Compound & Symmetry & Functional & Result \\
\hline
Ba3Zn8Al3 & Immm, #71 & r²SCAN & absorptive part of the interband relative permittivity at 3 eV 12; absorptive part of the interband relative permittivity at 5 eV 4.2 \\
Ti2Ni4Al3 & P-3m1 & r²SCAN & absorptive part of the interband relative permittivity at 0.5 eV 54; absorptive part of the interband relative permittivity at 0.75 eV 40; absorptive part of the interband relative permittivity at 1 eV 28; absorptive part of the interband relative permittivity at 1.25 eV 20; absorptive part of the interband relative permittivity at 1.5 eV 15; absorptive part of the interband relative permittivity at 2 eV 19 \\
Zr3Pd2Ga4 & C2/m, #12 & r²SCAN & absorptive part of the interband relative permittivity at 0.5 eV 64; absorptive part of the interband relative permittivity at 0.75 eV 52; absorptive part of the interband relative permittivity at 1 eV 32; absorptive part of the interband relative permittivity at 1.25 eV 25; absorptive part of the interband relative permittivity at 1.5 eV 22; absorptive part of the interband relative permittivity at 2 eV 18 \\
SrMg5Cu2 & Immm, #71 & r²SCAN & absorptive part of the interband relative permittivity at 3 eV 5.1; absorptive part of the interband relative permittivity at 5 eV 1.8 \\
ordered Ta2.2Nb0.8B4 & Immm, #71 & r²SCAN & absorptive part of the interband relative permittivity at 0.5 eV 54; absorptive part of the interband relative permittivity at 0.75 eV 40; absorptive part of the interband relative permittivity at 1 eV 30; absorptive part of the interband relative permittivity at 1.25 eV 25; absorptive part of the interband relative permittivity at 1.5 eV 25; absorptive part of the interband relative permittivity at 2 eV 17 \\
Ba2CuZn3Sn4 & P-4m2 & r²SCAN & absorptive part of the interband relative permittivity at 0.5 eV 80; absorptive part of the interband relative permittivity at 0.75 eV 30; absorptive part of the interband relative permittivity at 1 eV 15; absorptive part of the interband relative permittivity at 1.25 eV 11; absorptive part of the interband relative permittivity at 1.5 eV 13; absorptive part of the interband relative permittivity at 2 eV 19 \\
Co2Ni & I4_1/amd, #141 & r²SCAN & absorptive part of the interband relative permittivity at 0.5 eV 83; absorptive part of the interband relative permittivity at 0.75 eV 51; absorptive part of the interband relative permittivity at 1 eV 34; absorptive part of the interband relative permittivity at 1.25 eV 27; absorptive part of the interband relative permittivity at 1.5 eV 24; absorptive part of the interband relative permittivity at 2 eV 19 \\
MgZrRhGa & F-43m & r²SCAN & absorptive part of the interband relative permittivity at 0.5 eV 32; absorptive part of the interband relative permittivity at 0.75 eV 31; absorptive part of the interband relative permittivity at 1 eV 63; absorptive part of the interband relative permittivity at 1.25 eV 37; absorptive part of the interband relative permittivity at 1.5 eV 21; absorptive part of the interband relative permittivity at 2 eV 16 \\
Hf2NiN & Cmcm, #63 & r²SCAN & absorptive part of the interband relative permittivity at 3 eV 12; absorptive part of the interband relative permittivity at 5 eV 9.1 \\
La2NiIn8 & P4/mmm & r²SCAN & absorptive part of the interband relative permittivity at 3 eV 10; absorptive part of the interband relative permittivity at 5 eV 7.7 \\
CaAg2Zn & Cmcm, #63 & r²SCAN & absorptive part of the interband relative permittivity at 0.5 eV 144; absorptive part of the interband relative permittivity at 0.75 eV 53; absorptive part of the interband relative permittivity at 1 eV 26; absorptive part of the interband relative permittivity at 1.25 eV 21; absorptive part of the interband relative permittivity at 1.5 eV 18; absorptive part of the interband relative permittivity at 2 eV 8.6 \\
SrAu4In4 & P42/nmc & r²SCAN & absorptive part of the interband relative permittivity at 0.5 eV 117; absorptive part of the interband relative permittivity at 0.75 eV 74; absorptive part of the interband relative permittivity at 1 eV 39; absorptive part of the interband relative permittivity at 1.25 eV 27; absorptive part of the interband relative permittivity at 1.5 eV 23; absorptive part of the interband relative permittivity at 2 eV 18 \\
RbEuS2 & R-3m, #166 & r2SCAN+rVV10 & absorptive part of the interband relative permittivity at 3 eV 0.64; absorptive part of the interband relative permittivity at 5 eV 3.1 \\
MgWPd6 & P4/mmm & r²SCAN & absorptive part of the interband relative permittivity at 0.5 eV 31; absorptive part of the interband relative permittivity at 0.75 eV 41; absorptive part of the interband relative permittivity at 1 eV 62; absorptive part of the interband relative permittivity at 1.25 eV 52; absorptive part of the interband relative permittivity at 1.5 eV 42; absorptive part of the interband relative permittivity at 2 eV 35 \\
ZrTa2B4 & Immm, #71 & r²SCAN & absorptive part of the interband relative permittivity at 0.5 eV 51; absorptive part of the interband relative permittivity at 0.75 eV 39; absorptive part of the interband relative permittivity at 1 eV 37; absorptive part of the interband relative permittivity at 1.25 eV 34; absorptive part of the interband relative permittivity at 1.5 eV 26; absorptive part of the interband relative permittivity at 2 eV 21 \\
Y4Ag3In & R-3m, #166 & r²SCAN & absorptive part of the interband relative permittivity at 3 eV 10; absorptive part of the interband relative permittivity at 5 eV 4.8 \\
La4Pt3Au & Pmm2 & r²SCAN & absorptive part of the interband relative permittivity at 0.5 eV 48; absorptive part of the interband relative permittivity at 0.75 eV 24; absorptive part of the interband relative permittivity at 1 eV 18; absorptive part of the interband relative permittivity at 1.25 eV 14; absorptive part of the interband relative permittivity at 1.5 eV 12; absorptive part of the interband relative permittivity at 2 eV 9.5 \\
Mg16ZnAl12 & I-43m, #217 & r²SCAN & absorptive part of the interband relative permittivity at 3 eV 6.8; absorptive part of the interband relative permittivity at 5 eV 1.2 \\
TiPtZn2 & F-43m & r²SCAN & absorptive part of the interband relative permittivity at 3 eV 17; absorptive part of the interband relative permittivity at 5 eV 15 \\
Sr2NiPt2 & Immm, #71 & r²SCAN & absorptive part of the interband relative permittivity at 3 eV 7.8; absorptive part of the interband relative permittivity at 5 eV 7.1 \\
BaIn & Pmma & r²SCAN & absorptive part of the interband relative permittivity at 0.5 eV 15; absorptive part of the interband relative permittivity at 0.75 eV 20; absorptive part of the interband relative permittivity at 1 eV 25; absorptive part of the interband relative permittivity at 1.25 eV 25; absorptive part of the interband relative permittivity at 1.5 eV 17; absorptive part of the interband relative permittivity at 2 eV 20 \\
Y2RuIr3P4 & P-4m2, #115 & r²SCAN & absorptive part of the interband relative permittivity at 0.5 eV 28; absorptive part of the interband relative permittivity at 0.75 eV 22; absorptive part of the interband relative permittivity at 1 eV 19; absorptive part of the interband relative permittivity at 1.25 eV 16; absorptive part of the interband relative permittivity at 1.5 eV 16; absorptive part of the interband relative permittivity at 2 eV 15 \\
Ca2CuSb2 & Cmc2_1, #36 & r2SCAN+rVV10 & absorptive part of the interband relative permittivity at 0.5 eV 24; absorptive part of the interband relative permittivity at 0.75 eV 18; absorptive part of the interband relative permittivity at 1 eV 9.3; absorptive part of the interband relative permittivity at 1.25 eV 3.7; absorptive part of the interband relative permittivity at 1.5 eV 3.2; absorptive part of the interband relative permittivity at 2 eV 3.0 \\
Ti3WC4 & I4/mmm, #139 & r²SCAN & absorptive part of the interband relative permittivity at 0.5 eV 50; absorptive part of the interband relative permittivity at 0.75 eV 35; absorptive part of the interband relative permittivity at 1 eV 13; absorptive part of the interband relative permittivity at 1.25 eV 9.5; absorptive part of the interband relative permittivity at 1.5 eV 8.7; absorptive part of the interband relative permittivity at 2 eV 9.5 \\
Ni2PtZn & I-4m2 & r²SCAN & absorptive part of the interband relative permittivity at 0.5 eV 52; absorptive part of the interband relative permittivity at 0.75 eV 42; absorptive part of the interband relative permittivity at 1 eV 36; absorptive part of the interband relative permittivity at 1.25 eV 32; absorptive part of the interband relative permittivity at 1.5 eV 35; absorptive part of the interband relative permittivity at 2 eV 26 \\
Sc2Co2In & Cmmm, #65 & r²SCAN & absorptive part of the interband relative permittivity at 0.5 eV 50; absorptive part of the interband relative permittivity at 0.75 eV 31; absorptive part of the interband relative permittivity at 1 eV 23; absorptive part of the interband relative permittivity at 1.25 eV 21; absorptive part of the interband relative permittivity at 1.5 eV 20; absorptive part of the interband relative permittivity at 2 eV 17 \\
HfZrPd2Cu2Al2 & P-4m2 & r²SCAN & absorptive part of the interband relative permittivity at 0.5 eV 6.2; absorptive part of the interband relative permittivity at 0.75 eV 31; absorptive part of the interband relative permittivity at 1 eV 36; absorptive part of the interband relative permittivity at 1.25 eV 30; absorptive part of the interband relative permittivity at 1.5 eV 25; absorptive part of the interband relative permittivity at 2 eV 12 \\
Y4RhPt3 & Pmm2 & r²SCAN & absorptive part of the interband relative permittivity at 3 eV 13; absorptive part of the interband relative permittivity at 5 eV 7.0 \\
LaY2Pd2 & P4/mbm & r²SCAN & absorptive part of the interband relative permittivity at 3 eV 8.7; absorptive part of the interband relative permittivity at 5 eV 7.3 \\
Nb4CTe5 & C2/m, #12 & r²SCAN & absorptive part of the interband relative permittivity at 3 eV 14; absorptive part of the interband relative permittivity at 5 eV 9.5 \\
TbOs2 & P6_3/mmc, #194 & r²SCAN & absorptive part of the interband relative permittivity at 0.5 eV 73; absorptive part of the interband relative permittivity at 0.75 eV 61; absorptive part of the interband relative permittivity at 1 eV 49; absorptive part of the interband relative permittivity at 1.25 eV 36; absorptive part of the interband relative permittivity at 1.5 eV 38; absorptive part of the interband relative permittivity at 2 eV 36 \\
Zr4TiCo & P4/mcc, #124 & r²SCAN & absorptive part of the interband relative permittivity at 3 eV 16; absorptive part of the interband relative permittivity at 5 eV 9.1 \\